Computed values

Crystal & Symmetry & Theory & Result \\
\hline
orthorhombic NiB & Cmcm, #63 & GGA-PBEsol & cell volume V (Z = 4) 62.76 Å³ \\
trigonal TaReS$_3$Se & P3m1, #156 & PBE+D3(BJ) & cell volume V 111.5 Å³; number of formula units Z 1 \\
YGa2N3 & P3m1 & r²SCAN & cell volume V (6 atoms) 81.11 Å³; volume per atom 13.52 Å³ \\
Ta2NbWC4 & P-6m2 & MACE-MPA-0 (machine-learned potential) & cell volume V 89.74 Å³; number of formula units Z 1; volume per atom 11.22 Å³ \\
trigonal La$_6$GeTe$_5$ & P$\bar{3}$m1, #164 & rev-vdW-DF2 & cell volume V 396.7 Å³; number of formula units Z 1 \\
monoclinic Y$_3$InSe$_5$ & P2/m, #10 & r²SCAN+rVV10 & cell volume V 1021 Å³; number of atoms in the cell 36 \\
orthorhombic Zr$_2$ONI$_2$ & Pmm2, #25 & rev-vdW-DF2 & cell volume V 145.4 Å³; number of formula units Z 1 \\
orthorhombic Al$_2$Ga$_2$PAsSb$_2$ & Amm2, #38 & r²SCAN+D4 & cell volume V 398.5 Å³; number of formula units Z 2 \\
rhombohedral In$_5$P$_4$Sb & R3m, #160 & GFN1-xTB (tight binding) & cell volume V (hexagonal axes) 836.7 Å³; number of atoms in the cell 30 \\
MoAu5 & P2/m & r²SCAN+D3(BJ) & cell volume V 103.6 Å³; number of atoms in the cell 6 \\
orthorhombic Pb$_3$CdTe$_4$ & Cmmm, #65 & GGA-PBEsol & cell volume V 504.8 Å³; number of formula units Z 2 \\
orthorhombic Cr$_3$W & Immm, #71 & PET-OMat-S (machine-learned potential) & cell volume V 102.6 Å³; number of atoms in the cell 8 \\
trigonal TaBGe$_2$ & P3m1, #156 & PET-OMat-S (machine-learned potential) & cell volume V 69.78 Å³; number of formula units Z 1; volume per atom 17.45 Å³ \\
TaVRh2 & P4/mmm & MS-B86bl & cell volume V (Z = 1) 58.10 Å³; volume per atom 14.53 Å³ \\
tetragonal ErCoAgB$_2$ & I$\bar{4}$m2, #119 & GGA-PBEsol & cell volume V (10 atoms) 121.3 Å³; volume per atom 12.13 Å³ \\
tetragonal FeCoNi$_3$ & I4mm, #107 & MEAM (force field) & cell volume V 111.7 Å³; number of atoms in the cell 10 \\
Y4BiAs2 & Cmcm & r²SCAN+rVV10 & cell volume V 770.3 Å³; number of formula units Z 4 \\
monoclinic LiTaSiO$_5$ & Cc, #9 & PBE0 & cell volume V 381.4 Å³; number of formula units Z 4; volume per atom 11.92 Å³ \\
trigonal TiMoSi & P3m1, #156 & GGA-PBEsol & cell volume V (Z = 1) 46.58 Å³; volume per atom 15.53 Å³ \\
LT-Mg$_2$NiH$_4$ & - & r²SCAN+rVV10 & cell volume V 528.1 Å³; number of formula units Z 8 \\
monoclinic InSbTe$_4$ & C2/m, #12 & GGA-PBEsol & cell volume V 360.2 Å³; number of formula units Z 2 \\
Cu & - & r²SCAN & cell volume V 45.90 Å³; number of atoms in the cell 4; volume per atom 11.47 Å³ \\
orthorhombic HfMo$_2$N & Cmmm, #65 & HSE & cell volume V (Z = 2) 115.1 Å³; volume per atom 14.39 Å³ \\
cubic ScCo$_4$Zn & F$\bar{4}$3m, #216 & MS-B86bl & cell volume V (24 atoms) 308.4 Å³ \\
rhombohedral Cu$_6$SnWSeS$_7$ & R3m, #160 & r²SCAN & cell volume V (hexagonal axes, Z = 3) 970.9 Å³ \\
monoclinic Y$_2$ScIn & P2$_1$/m, #11 & r²SCAN & cell volume V 223.8 Å³; number of formula units Z 2 \\
CaZn2O3 & P3m1 & SevenNet-0 (machine-learned potential) & cell volume V (Z = 2) 169.8 Å³ \\
rhombohedral Ba$_7$Zr$_6$TiO$_{21}$ & R$\bar{3}$, #148 & r²SCAN & cell volume V (hexagonal axes, Z = 3) 1528 Å³ \\
trigonal Al$_2$BN$_3$ & P3m1, #156 & SCAN & cell volume V (12 atoms) 107.2 Å³; volume per atom 8.937 Å³ \\
monoclinic TlMg$_4$In$_7$S$_{16}$ & P2/m, #10 & r²SCAN & cell volume V 628.0 Å³; number of formula units Z 1; volume per atom 22.43 Å³ \\
Ni3Ag3Sn2 & P-4m2 & DFT-LDA & cell volume V 116.9 Å³; number of atoms in the cell 8; volume per atom 14.62 Å³ \\
CdZnTe2 & P-4m2 & PET-MAD-S 1.6 (machine-learned potential) & cell volume V 126.8 Å³; number of formula units Z 1 \\